First-principles data

Q: What does r²SCAN+rVV10 with HSE06 band edges give for a substitutional N impurity at the O site in matlockite-type bismuth(III) oxychloride?
A: The 0–0 transition energy for electron capture starting from charge state 0 is 2.64 eV, the reorganization energy for electron capture by the q = 0 defect is 0.70 eV, the avg. phonon energy (e⁻ capture at q = 0) is 30 meV, the Huang–Rhys factor S (lower bound, electron capture, q = 0) is 23.0, the classical electron capture barrier ΔE_b (initial charge 0) is 1.33 eV and the peak photon energy emitted if electron capture by the 0 charge state is radiative is 1.93 eV.

Task: estimate the PET-OMat-S (machine-learned potential) result for Sr8MgIn2 in No. 71.
Answer: bulk modulus K 16 GPa

Q: What does r²SCAN with HSE06 band edges give for a native O interstitial in Na8Ga2O7 in No. 14?
A: The E(+/0) - E_VBM is 0.61 eV, the E_CBM - E(+/0) is 3.37 eV, the E(0/-) - E_VBM is 2.61 eV, the E_CBM - E(0/-) is 1.37 eV, the E(-/2-) - E_VBM is 2.82 eV and the E_CBM - E(-/2-) is 1.16 eV.

Task: estimate the hybrid DFT (HSE06) result for interstitial F in amorphous SnO2 (mean over sites) (remark: this method failed its lab check; a learned potential made the glass).
Answer: E(0/-) - E_VBM 1.12 eV and E_CBM - E(0/-) 1.19 eV

Q: What does r²SCAN+rVV10 give for TlCr3S5 in C2/m?
A: The formation energy from the elements is -1.0 eV/atom.

Q: What does r²SCAN+U give for Co3Cr3Te2O16 in Cm?
A: The elastic constant C11 is 251 GPa, the elastic constant C12 is 71.4 GPa, the elastic constant C13 is 78.6 GPa, the elastic constant C22 is 253 GPa, the elastic constant C23 is 76.9 GPa and the elastic constant C33 is 236 GPa.

Task: estimate the DFT (r2SCAN) result for ErSnGe in No. 63.
Answer: elastic constant C11 141 GPa, elastic constant C12 49.5 GPa, elastic constant C13 64.9 GPa, elastic constant C22 90.2 GPa, elastic constant C23 42.3 GPa and elastic constant C33 144 GPa

Q: What does r²SCAN+rVV10 give for Rb2SBr6 in No. 225?
A: The shear modulus is 10.0 GPa, the modulus of elasticity is 25.3 GPa, the lateral contraction ratio ν is 0.27, the mass per unit volume is 4.11 g cm⁻³, the bulk modulus is 18.3 GPa and the universal anisotropic index is 0.62.

Task: estimate the vdW-DF3-opt2 result for HfPt2Cu in No. 139.
Answer: formation energy from the elements -0.9 eV/atom

Q: What does DFT (r2SCAN) give for RhZn2 in No. 70?
A: The electric field gradient (EFG) V_zz at rhodium nuclei is -2.74 ×10²¹ V/m², the (V_xx − V_yy)/V_zz at the Rh site is 0.60, the electric field gradient (EFG) V_zz at zinc nuclei is -4.65 ×10²¹ V/m², the (V_xx − V_yy)/V_zz at the Zn site is 0.75, the abs(C_Q) for Zn is 13.7 MHz and the highest Zn NQR frequency is 3.78 MHz.

Task: estimate the r²SCAN + spin-orbit coupling result for CuC4N10H10Cl2 in No. 2.
Answer: local orbital moment on Cu with [1 −0.45 0.70] as the spin quantisation axis 0.015 μ_B and local orbital moment on Cu with [−0.02 1 0.50] as the spin quantisation axis 0.028 μ_B

Task: estimate the r²SCAN+rVV10 result for the LiF(100)/BaZrN2(001) interface.
Answer: work of separation 0.493 J/m2, shortest distance across the interface 2.18 Å and dipole-induced potential shift at the interface 1.36 eV

Task: estimate the DFT (r2SCAN) result for Ba2Ni2Sn in No. 15.
Answer: formation energy from the elements -0.2 eV/atom

Task: estimate the DFT (r2SCAN) result for Rb3Nb(O2)4 in I-42m (remark: signs depend on the cell's orientation).
Answer: frequency-doubling coefficient d14 -0.80 pm/V

Task: estimate the DFT (r2SCAN) result for Hf2TiN(0001) in No. 194.
Answer: surface formation energy 2.2 J/m2

Q: What does DFT (r2SCAN) give for Ni2RuPt in I-4m2?
A: The μ_0M is 0.32 T and the spin polarisation at the Fermi level is 9 %.

Q: What does r²SCAN + spin-orbit coupling give for CuMg14AlO16 in No. 123 (remark: The undoped crystal's own electrons and holes change the coefficient by 10 μV/K or more up to 10¹⁹ per cm³ at 900 K, and the second set's often at heavier doping and lower temperature too. Those values, of which some even have their sign reversed, hang on the gap, and on giving electrons and holes the same relaxation time. r2SCAN usually makes a gap too narrow. HSE06 gives these bands a gap of 2.36 eV)?
A: The σ_aa/τ at zero doping and T = 600 K is 0.00075 ×10¹⁸ per Ω m s, the σ_aa/τ at zero doping and T = 900 K is 0.026 ×10¹⁸ per Ω m s, the intrinsic c-axis conductivity normalised by the relaxation time τ at 600 K is 0.0010 ×10¹⁸ per Ω m s and the intrinsic c-axis conductivity normalised by the relaxation time τ at 900 K is 0.035 ×10¹⁸ per Ω m s.

Q: What does hybrid DFT (HSE06) give for V2GaC in No. 166?
A: The average volume per atom is 12 A^3/atom.

Q: What does r²SCAN+rVV10 with HSE06 band edges give for R3m InSe(0001) on P-3m1 Mg3Sb2(10-11)?
A: The VBO (InSe − Mg3Sb2) is -1.75 eV and the CBO (InSe − Mg3Sb2) is -1.14 eV.

Task: estimate the DFT (r2SCAN) result for Gd4N2Se3 in No. 12.
Answer: m*_DOS (electrons) 2.0 m0, effective density of states in the conduction band at 300 K 7e+19 cm⁻³, energy of the next same-spin conduction band above the lowest conduction band 0.91 eV, effective hole mass 0.94 m0, DOS effective mass m*_DOS (holes) 1.3 m0 and N_V (300 K) 3.5e+19 cm⁻³

Task: estimate the r²SCAN+U+rVV10 result for Rb4FeTeCl12 in No. 123.
Answer: current spin polarization 76 %

Q: What does DFT-PBEsol give for AgHg2InS4 in No. 121 (+3% uniaxial strain parallel to [001])?
A: The lowest ω_opt(Γ) (< 0 if imaginary) is 30.69 cm^-1.

Q: What does DFT (r2SCAN) give for LaY7O12 in No. 15?
A: The elastic constant C46 is 0.2 GPa.

Q: What does DFT (r2SCAN) give for Ti6Ga2C(111) in No. 225 (slab thickness = 4.7 Å)?
A: The net magnetization is 0.9 μB per atom.